DFT results

Formula  Space group  Functional  Remark  Result
tetragonal Au<sub>4</sub>Mg<sub>2</sub>Sr  I4/mmm  r2SCAN  -  unit cell volume (14 atoms) 287.0 Å³
tetragonal AuAg<sub>2</sub>Ti  I4/mmm  PBEsol  -  unit cell volume 131.2 Å³; number of atoms in the cell 8; volume per atom 16.40 Å³
KScTi2O6  Amm2  PBE  -  unit cell volume (20 atoms) 246.3 Å³; volume per atom 12.32 Å³
monoclinic Pd<sub>5</sub>P  C2/m  r2SCAN  -  unit cell volume (24 atoms) 357.1 Å³
Ca5Ag2Ge  I4/mcm  r2SCAN  -  unit cell volume 915.2 Å³; number of formula units Z 4
trigonal VTaCs<sub>2</sub>Br<sub>6</sub>  P-3m1  r²SCAN+U  -  unit cell volume (10 atoms) 322.8 Å³
tetragonal SrHfO3  I4/mcm  MACE-MPA-0+D3(BJ) (machine-learned potential)  -  unit cell volume (20 atoms) 274.0 Å³
Pb2O(CO3)  P212121  r²SCAN+rVV10  -  unit cell volume (Z = 4) 423.9 Å³
tetragonal barium ditelluride  I4/mcm  PBE  -  unit cell volume (12 atoms) 477.7 Å³
monoclinic CuSiO  C2  r2SCAN  -  unit cell volume (138 atoms) 1914 Å³
orthorhombic lutetium(III) oxide  Cmcm  PET-MAD-S 1.6+D3(BJ) (machine-learned potential)  -  unit cell volume 247.0 Å³; number of formula units Z 4
monoclinic YHO<sub>2</sub>  -  MACE-MPA-0 (machine-learned potential)  -  unit cell volume (Z = 2) 90.86 Å³; volume per atom 11.36 Å³
monoclinic InAl<sub>3</sub>AsBi<sub>3</sub>  Cm  PET-OMat-S (machine-learned potential)  -  unit cell volume (Z = 2) 515.3 Å³
tetragonal Pt<sub>3</sub>Zr<sub>5</sub>  P-4m2  PET-MAD-S 1.6 (machine-learned potential)  -  unit cell volume 153.3 Å³; number of atoms in the cell 8
monoclinic YSc<sub>5</sub>N<sub>6</sub>  P2/m  LDA  -  unit cell volume (12 atoms) 136.6 Å³
tetragonal WVRb<sub>2</sub>O<sub>6</sub>  P4/mmm  PBE+U  -  unit cell volume (10 atoms) 130.9 Å³
MnFe2ZrTe2  P-4m2  PBE  -  unit cell volume 107.6 Å³; number of atoms in the cell 6; volume per atom 17.93 Å³
trigonal NbPt<sub>3</sub>S<sub>4</sub>Se<sub>4</sub>  P3m1  PBE+D3(BJ)  -  unit cell volume 228.1 Å³; number of atoms in the cell 12
tetragonal NaCaO<sub>2</sub>  P4/mmm  PBEsol  -  unit cell volume (Z = 1) 53.34 Å³
Li3LaBi2  P-3m1  r²SCAN+rVV10  -  unit cell volume (Z = 1) 145.4 Å³
RbLaHf2O6  Amm2  SevenNet-0 (machine-learned potential)  -  unit cell volume (Z = 2) 285.4 Å³
tetragonal Mn<sub>2</sub>KAsSe  I4mm  r2SCAN  -  unit cell volume (10 atoms) 242.9 Å³; volume per atom 24.29 Å³
orthorhombic Pb<sub>4</sub>S<sub>3</sub>Te  Amm2  LDA  doubtful  unit cell volume (16 atoms) 425.8 Å³; volume per atom 26.61 Å³
tetragonal Nb<sub>10</sub>Sc<sub>2</sub>Ba<sub>4</sub>O<sub>17</sub>F<sub>2</sub>  I4/mmm  r2SCAN  -  unit cell volume 973.7 Å³; number of formula units Z 2
AuAlSSe  Cc  PBE  -  unit cell volume 382.1 Å³; number of formula units Z 4
monoclinic Sc<sub>3</sub>AsS<sub>2</sub>Se<sub>4</sub>  Cm  rVV10  -  unit cell volume (Z = 2) 467.5 Å³
B1 titanium monocarbide  -  PBE  -  unit cell volume (Z = 4) 81.55 Å³
rhombohedral CuCo  R-3m  EAM (force field)  -  unit cell volume (hexagonal axes, Z = 6) 137.9 Å³
Sn2Ge2Sb5  R-3m  r²SCAN+rVV10  -  unit cell volume (hexagonal axes, Z = 6) 1617 Å³; volume per atom 29.95 Å³
Ti4NiGaN2  P-6m2  PET-OMat-S (machine-learned potential)  -  unit cell volume (8 atoms) 100.3 Å³; volume per atom 12.54 Å³
tetragonal neodymium cuprate  I4/mmm  CHGNet 0.3.0 (machine-learned potential)  -  unit cell volume (14 atoms) 183.6 Å³; volume per atom 13.11 Å³
Co21Ga2B6  Fm-3m  r2SCAN  -  unit cell volume (116 atoms) 1123 Å³